Calculated properties

1. trigonal InAl2N3 (P3m1, trigonal): PET-OMAD-S+D3(BJ) (machine-learned potential) mean lattice thermal conductivity at 300 K 84.48 W/(m K), lattice thermal conductivity across the c axis at 300 K 105.0 W/(m K), lattice thermal conductivity along the c axis at 300 K 43.47 W/(m K), mean lattice thermal conductivity at 300 K with a single isotope of each element 84.98 W/(m K)
2. hexagonal RbPt3B (P6/mmm, hexagonal): r²SCAN theoretical band gap 0.00 eV
3. monoclinic HgTi2N2Cl4 (Pc, monoclinic): r2SCAN+rVV10 formation energy -1.52 eV per atom
4. tetragonal MgGa2Te4 (I-4, tetragonal): r2SCAN+rVV10 magnetic moment 0.00 μB per atom
5. NaAlTe2 (Pna21): r2SCAN+rVV10 volume 31.5 Å³ per atom
6. rhombohedral Mn4TaS8 (R-3m, rhombohedral): PBEsol largest atomic moment 3.94 μB, magnetisation 0.05 T, size of the spin polarisation at Fermi level 96 %
7. cubic LiRaBr3 (Pm-3m, cubic): HSE06 theoretical band gap 4.74 eV
8. zinc-blende ZnSe (F-43m): PBEsol bulk modulus 65 GPa; vs measured: bulk modulus = 62 GPa (zincblende, ultrasonic)
9. (11-20)-oriented trigonal In2PSb surface (P3m1, trigonal), 6.6 Å thick layer: PBEsol surface ionization energy 5.04 eV
10. SrTlIn2 (P4/mmm): r2SCAN+rVV10 share of sunlight that a flat surface absorbs 17 %, plasmonic quality −ε1/ε2 at 532 nm 2.01, reflectance at 532 nm 82 %, transmittance of daylight through a film 10 nm thick 28 %, contrast of the reflectance between polarisations at 532 nm 1 points, ratio of the second-greatest to the greatest of the three principal plasma energies 0.98
11. trigonal Zr2Pb2C (P-3m1, trigonal): r2SCAN+rVV10, for the best-conducting or the mean polarisation energy of the lowest plasmon for the best-conducting or the mean polarisation 15.16 eV
12. trigonal K2Fe2Cr3O9 (P-3m1, trigonal): r2SCAN+U formation energy -2.04 eV per atom
13. orthorhombic CdTlAs (Pnma, orthorhombic): r2SCAN+rVV10 shear modulus 20.3 GPa, Young's modulus 53.6 GPa
14. trigonal BiGeTaO6 (P312, trigonal): r2SCAN+rVV10 density 8.18 g/cm³, energy above competing phases 66 meV/atom, cohesive energy 5.78 eV/atom
15. monoclinic Sc3V2Si4 (P21/c, monoclinic): PBE formation energy -0.70 eV per atom
16. tetragonal YScGa2N4 (P4mm, tetragonal), same cell size and shape as YScIn2N4: LDA (remark: doubtful: the gap is so narrow that the bands may be inverted) electron effective mass 0.10 electron masses